Computed values

Calculations on Zn8MgSc3 (space group R3m) with r²SCAN yield a modulus of rigidity of 51.9 GPa, a Young's modulus (Y) of 130 GPa, a Poisson ratio (ν) of 0.25, a mass per unit volume of 5.75 g/cm3, a bulk modulus (K) of 87.4 GPa and a universal elastic anisotropy index of 0.18.

Calculations on C12H22Br2MgN10O6 (space group P-1) with r²SCAN+rVV10 yield a conduction-band density-of-states effective mass of 10 m_e, a N_c at room temperature of 8.2e+20 per cm³, an energy difference between the first and second conduction bands of 0.12 eV, an effective mass (holes) of 9.7 m_e, a density of states effective mass of holes of 8.0 m_e and an effective valence band density of states (300 K) of 5.7e+20 per cm³.